{"formula": "tetragonal SrPb3O", "sg": "P4/nmm, #129", "xc": "DFT (r2SCAN)", "cell volume V [Å³]": 261.7, "number of formula units Z": 2}
{"formula": "monoclinic W4S3Se4Te", "sg": "Cm, #8", "xc": "r2SCAN+D3(BJ)", "cell volume V [Å³]": 486.3, "number of atoms in the cell": 24}
{"formula": "anti-CdCl2-type diyttrium carbide", "xc": "DFT (r2SCAN)", "cell volume V (hexagonal axes) [Å³]": 208.9, "number of atoms in the cell": 9, "volume per atom [Å³]": 23.21}
{"formula": "tetragonal Ni7Al", "sg": "I4/mmm, #139", "xc": "DFT (PBEsol)", "cell volume V (16 atoms) [Å³]": 170.0}
{"formula": "trigonal In2GaN3", "sg": "P3m1, #156", "xc": "DFT (PBEsol)", "cell volume V (6 atoms) [Å³]": 84.72}
{"formula": "ZrTi4N", "sg": "C2/c", "xc": "DFT (r2SCAN)", "cell volume V [Å³]": 383.8, "number of atoms in the cell": 24}
{"formula": "Pb4Se3S", "sg": "Pm-3m", "xc": "DFT (PBEsol)", "cell volume V [Å³]": 222.6, "number of formula units Z": 1, "volume per atom [Å³]": 27.82}
{"formula": "rhombohedral Sr2AuP", "sg": "R-3m, #166", "xc": "DFT-LDA", "cell volume V (hexagonal axes, 12 atoms) [Å³]": 346.4}
{"formula": "cubic Cs2AgYBr6", "sg": "Fm-3m, #225", "xc": "r2SCAN+SOC", "cell volume V (Z = 4) [Å³]": 1429, "volume per atom [Å³]": 35.72}
{"formula": "orthorhombic CaCu5In2", "sg": "Immm, #71", "xc": "DFT (r2SCAN)", "cell volume V (Z = 2) [Å³]": 280.8}
{"formula": "rocksalt cesium chloride", "sg": "Fm-3m, #225", "xc": "DFT-LDA", "cell volume V (Z = 4) [Å³]": 310.4}
{"formula": "trigonal CdZnTe2", "sg": "P3m1, #156", "xc": "DFT (PBE)", "cell volume V [Å³]": 131.3, "number of formula units Z": 1}
{"formula": "hexagonal Ba3Fe2TeO9", "sg": "P63/mmc, #194", "xc": "DFT (PBEsol)", "cell volume V [Å³]": 399.0, "number of atoms in the cell": 30}
{"formula": "tetragonal Mn2Ni2GeTe", "sg": "I-42d, #122", "xc": "DFT (r2SCAN)", "cell volume V (24 atoms) [Å³]": 384.2}
{"formula": "monoclinic Tl2MnI2Br2", "sg": "C2/m, #12", "xc": "r2SCAN+U+rVV10", "cell volume V (Z = 2) [Å³]": 487.5, "volume per atom [Å³]": 34.82}
{"formula": "orthorhombic TiFeB2", "sg": "Pmn21, #31", "xc": "PET-OMat-S (machine-learned potential)", "remark": "not the ground state", "cell volume V (Z = 2) [Å³]": 73.43}